Calculated properties

Crystal	Symmetry	Functional	Result
TaIr₂Co	Ama2	r²SCAN	volume of the unit cell (Z = 4) 223.0 Å³; volume per atom 13.94 Å³
Bi₂Cu₅B₄O₁₄	P-1	r²SCAN	cell volume V 298.2 Å³; number of formula units Z 1; volume per atom 11.93 Å³
Pb₃Ge₇	R3m	r²SCAN	conventional cell volume (hexagonal axes, Z = 3) 828.3 Å³; volume per atom 27.61 Å³
WMoSe₃Te	P3m1	rev-vdW-DF2	unit-cell volume 133.6 Å³; number of atoms in the cell 6; volume per atom 22.27 Å³
ideal beta-cristobalite germanium dioxide	-	TPSS	unit-cell volume 503.8 Å³; number of atoms in the cell 24
Sr₂WAlO₆	Fm-3m	GGA-PBEsol	unit cell volume 459.6 Å³; number of atoms in the cell 40; volume per atom 11.49 Å³
ScCu2Sn3	P6/mmm	r2SCAN+SOC	unit cell volume (6 atoms) 129.6 Å³
Ga3Al2N5	I-4m2	TPSS	unit cell volume 223.6 Å³; number of atoms in the cell 20
Tl₂AgSbSe₄	I-42m	r²SCAN	unit cell volume 459.2 Å³; number of formula units Z 2
CdZn2S2Te	P3m1	GGA-PBEsol	unit cell volume 143.2 Å³; number of formula units Z 1
Au₂In₃Sb	Cmmm	r²SCAN	cell volume (24 atoms) 585.4 Å³
Rb₂FBr	P4/mbm	GGA-PBE	unit cell volume 258.8 Å³; number of atoms in the cell 8; volume per atom 32.35 Å³
SnBiSbTe₄	P2	r²SCAN	volume of the unit cell (Z = 2) 499.2 Å³
Al₂TaN₃	P3m1	r²SCAN	volume of the conventional unit cell (Z = 1) 63.30 Å³
Ca₇YPd₈	Pm-3m	r²SCAN	cell volume V (Z = 1) 343.8 Å³; volume per atom 21.49 Å³
BiInS3	Cm	rVV10	unit-cell volume 249.4 Å³; number of formula units Z 2
Cd₂HgZnS₄	P3m1	MACE-MPA-0 (machine-learned potential)	unit cell volume (8 atoms) 199.2 Å³
LaTaO4	I41/a	PET-OMat-S (machine-learned potential)	unit cell volume 345.9 Å³; number of atoms in the cell 24
ScInSe2	R3m	PET-OMAD-S (machine-learned potential)	cell volume (hexagonal axes, Z = 3) 290.5 Å³; volume per atom 24.21 Å³
Pb3Hg5S6Se2	P3m1	PET-OMat-S (machine-learned potential)	volume of the unit cell 495.5 Å³; number of atoms in the cell 16
CuPt-ordered InGaSb₂	R3m	SevenNet-0 (machine-learned potential)	cell volume (hexagonal axes) 399.3 Å³; number of formula units Z 3
LuTiSn	P4/nmm	r2SCAN+SOC	unit-cell volume 137.2 Å³; number of atoms in the cell 6; volume per atom 22.86 Å³
Cu₃VO₆	C2/c	r²SCAN	unit cell volume (Z = 4) 490.4 Å³; volume per atom 12.26 Å³
Zr3CO4	Pnma	r2SCAN+rVV10	unit cell volume 355.5 Å³; number of atoms in the cell 32
Be₁₂Zr	I4/mmm	GGA-PBE	volume of the unit cell 236.9 Å³; number of formula units Z 2; volume per atom 9.111 Å³
Mo₈Cr	I4/mmm	SevenNet-l3i5 (machine-learned potential)	volume of the conventional unit cell (Z = 2) 278.5 Å³
Sr₂AuC	Cmcm	GGA-PBEsol	volume of the unit cell 388.9 Å³; number of atoms in the cell 16
RbIF₂	Pnnm	r2SCAN+rVV10	conventional cell volume 202.1 Å³; number of formula units Z 2
MgHgZn₃S₅	R3m	GGA-PBEsol	unit cell volume (hexagonal axes, 30 atoms) 630.5 Å³; volume per atom 21.02 Å³
RhGa₈	C2/m	r²SCAN	cell volume V (36 atoms) 617.0 Å³
TaNbN₂	P-3m1	GGA-PBEsol	cell volume (8 atoms) 84.74 Å³
zircon-type dysprosium arsenate	-	GGA-PBEsol	volume of the unit cell 316.8 Å³; number of atoms in the cell 24